* α-anhydrous beryllium sulfate, 300 K: r2SCAN κL 16 W/m-K, lattice thermal conductivity without isotope scattering 16 W/m-K, lattice contribution to the thermal conductivity with 100 nm grains 12 W/m-K, lattice thermal diffusivity 8.2 mm²/s, isochoric heat capacity Cv 1.99 MJ/(m³ K), mode-heat-capacity-weighted average anharmonic linewidth as a percentage of frequency 1.2
* ilmenite-type zinc metasilicate, 600 K: r2SCAN lattice thermal conductivity along the a axis 7.3 W/m-K, phonon thermal conductivity along b 7.3 W/m-K, c-axis lattice thermal conductivity 4.0 W/m-K
* La2ZnMnO6 in P21/c, at 300 K: r2SCAN+U lattice thermal conductivity along the a axis 3.9 W/m-K, phonon thermal conductivity along b 3.1 W/m-K, c-axis lattice thermal conductivity 3.7 W/m-K
* barysilite (Pb8MnSi6O21), 300 K: r2SCAN+U lattice thermal conductivity along the a axis 0.60 W/m-K, phonon thermal conductivity along b 0.60 W/m-K, c-axis lattice thermal conductivity 0.96 W/m-K
* orthorhombic potassium strontium orthovanadate in P212121, 600 K: r2SCAN κL 1.0 W/m-K, lattice thermal conductivity without isotope scattering 1.0 W/m-K, lattice contribution to the thermal conductivity with 100 nm grains 0.98 W/m-K, lattice thermal diffusivity 0.41 mm²/s, isochoric heat capacity Cv 2.49 MJ/(m³ K)
* rhombohedral Sc3MoO6 in R-3, 300 K: r2SCAN+U lattice thermal conductivity along the a axis 12 W/m-K, phonon thermal conductivity along b 12 W/m-K, c-axis lattice thermal conductivity 13 W/m-K
* SrBi2Te4 in R-3m, at 300 K: r2SCAN+rVV10 κL 1.9 W/m-K, lattice thermal conductivity without isotope scattering 1.9 W/m-K, lattice contribution to the thermal conductivity with 100 nm grains 1.3 W/m-K, lattice thermal diffusivity 1.6 mm²/s, isochoric heat capacity Cv 1.14 MJ/(m³ K), mode-heat-capacity-weighted average anharmonic linewidth as a percentage of frequency 1.9
* orthorhombic SrSc2S4 in Pnma, 300 K: r2SCAN lattice thermal conductivity along the a axis 2.8 W/m-K, phonon thermal conductivity along b 5.9 W/m-K, c-axis lattice thermal conductivity 2.7 W/m-K
* orthorhombic antimony dioxide in Pna21, 300 K: r2SCAN lattice thermal conductivity along the a axis 7.0 W/m-K, phonon thermal conductivity along b 5.5 W/m-K, c-axis lattice thermal conductivity 4.7 W/m-K
* ScAsO3 in R3m, at 300 K: r2SCAN lattice thermal conductivity along the a axis 14 W/m-K, phonon thermal conductivity along b 14 W/m-K, c-axis lattice thermal conductivity 9.7 W/m-K
* CdZnSe2 in P3m1, at 300 K: r2SCAN+rVV10 κL 5.3 W/m-K, lattice thermal conductivity without isotope scattering 5.4 W/m-K, lattice contribution to the thermal conductivity with 100 nm grains 3.1 W/m-K, lattice thermal diffusivity 3.4 mm²/s, isochoric heat capacity Cv 1.57 MJ/(m³ K), mode-heat-capacity-weighted average anharmonic linewidth as a percentage of frequency 2.1
* trigonal ordered Cd0.5Zn0.5Se0.5S0.5 in P3m1, 300 K: r2SCAN lattice thermal conductivity along the a axis 11 W/m-K, phonon thermal conductivity along b 11 W/m-K, c-axis lattice thermal conductivity 9.9 W/m-K